{"formula": "Ta4V12Cr3MnB16", "sg": "I4/m, No. 87", "xc": "DFT-r2SCAN", "unit cell volume (72 atoms) [Å³]": 717.1, "volume per atom [Å³]": 9.960}
{"formula": "RhGeSi2As3", "sg": "P1, No. 1", "xc": "r2SCAN+rVV10", "unit cell volume [Å³]": 131.7, "number of atoms in the cell": 7}
{"formula": "La2ScGaO6", "sg": "P21/c", "xc": "r2SCANh", "unit cell volume (20 atoms) [Å³]": 249.6}
{"formula": "Tl3Mg2MnCl9", "sg": "P-3m1, No. 164", "xc": "r2SCAN+U+rVV10", "unit cell volume [Å³]": 366.0, "number of formula units Z": 1}
{"formula": "CoNiCd2", "sg": "P4/mmm, No. 123", "xc": "OFR2", "unit cell volume (4 atoms) [Å³]": 57.33}
{"formula": "CaCd2", "sg": "P63/mmc", "xc": "DFT-r2SCAN", "unit cell volume (12 atoms) [Å³]": 298.7}
{"formula": "ZnMn4Se2Te3", "sg": "I-4m2, No. 119", "xc": "MACE-MPA-0 (machine-learned potential)", "unit cell volume [Å³]": 589.9, "number of atoms in the cell": 20, "volume per atom [Å³]": 29.49}
{"formula": "CsInSe2", "sg": "C2/c, No. 15", "xc": "DFT (LDA)", "unit cell volume [Å³]": 550.0, "number of formula units Z": 4}
{"formula": "Hf2Nb2C3", "sg": "R-3m, No. 166", "xc": "DFT-r2SCAN", "unit cell volume (hexagonal axes, 21 atoms) [Å³]": 277.0, "volume per atom [Å³]": 13.19}
{"formula": "ScBa2TaO6", "sg": "Amm2", "xc": "MACE-MPA-0 (machine-learned potential)", "unit cell volume (Z = 2) [Å³]": 291.4}
{"formula": "AlP", "sg": "P63/mmc", "xc": "DFT (LDA)", "unit cell volume [Å³]": 76.15, "number of formula units Z": 2, "volume per atom [Å³]": 19.04}
{"formula": "Ag3NbTe2S2", "sg": "Cmm2, No. 35", "xc": "DFT (LDA)", "unit cell volume [Å³]": 429.1, "number of formula units Z": 2, "volume per atom [Å³]": 26.82}
{"formula": "Li4NCl", "sg": "R-3m, No. 166", "xc": "DFT-HSE06", "unit cell volume (hexagonal axes) [Å³]": 223.4, "number of formula units Z": 3}
{"formula": "VTeF2", "sg": "P2/c, No. 13", "xc": "r2SCAN+U+rVV10", "unit cell volume [Å³]": 147.7, "number of atoms in the cell": 8}
{"formula": "Na2CaCrF7", "sg": "Ima2", "xc": "PBE+U", "unit cell volume [Å³]": 672.8, "number of atoms in the cell": 44, "volume per atom [Å³]": 15.29}
{"formula": "Sc5Bi3O4S8", "sg": "Imm2", "xc": "SevenNet-l3i5+D3(BJ) (machine-learned potential)", "unit cell volume (Z = 2) [Å³]": 747.0, "volume per atom [Å³]": 18.67}